With r2SCAN+rVV10, we obtain for amorphous Ge13Sb14Te73 (remark: a learned potential made the glass) a S_vib at T = 300 K of 5.99 k_B per atom and an energy of zero-point motion of 17.6 meV/atom.

With r2SCAN+rVV10, we obtain for amorphous HfO2-SiO2-Y2O3 (30.9 mol% SiO2 and 6.4 mol% Y2O3, balance HfO2) (remark: a learned potential made the glass) a S_vib at T = 300 K of 2.24 k_B per atom and an energy of zero-point motion of 77.6 meV/atom.

Calculations on amorphous Co34Fe29B24Ta13 with DFT-r2SCAN (remark: a learned potential made the glass) yield a S_vib at T = 300 K of 3.05 k_B per atom and an energy of zero-point motion of 49.8 meV/atom.

With DFT-r2SCAN, we obtain for amorphous Co0.9B0.1 (remark: a learned potential made the glass; some cells are partly ordered) a S_vib at T = 300 K of 3.34 k_B per atom and an energy of zero-point motion of 41.8 meV/atom.